Q: What does r²SCAN give for MnPdAl (P4/mmm)?
A: The D_calc is 7.14 g/cc, the decomposition energy (negative if stable) is 70 meV per atom, the crystal binding energy relative to isolated atoms is 4.19 eV/atom and the total density of states (TDOS) at EF is 0.33 per eV per atom.

Task: estimate the r²SCAN result for Li18Cd11Sn9SbHS39 (P1).
Answer: D_calc 3.46 g/cc, decomposition energy (negative if stable) 26 meV per atom and crystal binding energy relative to isolated atoms 3.35 eV/atom

Q: What does r²SCAN give for CrHf4N5 (R-3m, rhombohedral)?
A: The D_calc is 12.57 g/cc, the decomposition energy (negative if stable) is 62 meV per atom, the crystal binding energy relative to isolated atoms is 6.93 eV/atom and the total density of states (TDOS) at EF is 0.28 per eV per atom.

Task: estimate the r²SCAN result for Cu5Si2 (P2_1/m, monoclinic).
Answer: D_calc 7.57 g/cc, decomposition energy (negative if stable) 48 meV per atom, crystal binding energy relative to isolated atoms 4.14 eV/atom and total density of states (TDOS) at EF 0.22 per eV per atom

Q: What does r²SCAN give for amorphous Zr73Ni14Cu13 (remark: a learned potential made the glass)?
A: The material density is 6.935 g/cc, the average number of nearest neighbors per atom is 12.253, the average distance between bonded atoms is 3.046 Å and the per-atom formation energy is -0.060 eV/atom.

Task: estimate the r²SCAN+rVV10 result for NiBi2 (C2/m, monoclinic).
Answer: D_calc 11.24 g/cc, decomposition energy (negative if stable) 1 meV per atom, crystal binding energy relative to isolated atoms 3.33 eV/atom and total density of states (TDOS) at EF 0.45 per eV per atom

Task: estimate the rev-vdW-DF2 result for HgGa2Se2 (R-3m, rhombohedral).
Answer: D_calc 6.03 g/cc and decomposition energy (negative if stable) 25 meV per atom

Task: estimate the r²SCAN result for HfRhPt (P63/mmc).
Answer: D_calc 16.21 g/cc, avg. NN distance rNN 2.659 Å, lattice constant a 4.526 Å, c-axis length 5.502 Å and average distance from the Hf site to its 11 nearest neighbors 2.824 Å

Task: estimate the r²SCAN result for SrMgAl3Si (P3m1).
Answer: D_calc 2.842 g/cc, avg. NN distance rNN 2.808 Å, lattice constant a 4.567 Å, c-axis length 7.145 Å, average bond length from Si to its 7 closest atoms 2.806 Å and average bond length from Al to its 7 closest atoms 2.790 Å

Task: estimate the r²SCAN result for MgCuAs (Pnma, orthorhombic).
Answer: D_calc 5.56 g/cc, decomposition energy (negative if stable) 13 meV per atom and crystal binding energy relative to isolated atoms 3.26 eV/atom

Q: What does r²SCAN give for CaRuAl4As2 (R-3m)?
A: The D_calc is 4.19 g/cc, the decomposition energy (negative if stable) is 100 meV per atom, the crystal binding energy relative to isolated atoms is 4.29 eV/atom and the total density of states (TDOS) at EF is 0.22 per eV per atom.

Task: estimate the r²SCAN result for CsBaN3O6 (R3, rhombohedral).
Answer: D_calc 3.251 g/cc, avg. NN distance rNN 1.581 Å, lattice constant a 7.878 Å, c-axis length 11.64 Å and average distance from the Ba site to its 9 nearest neighbors 2.843 Å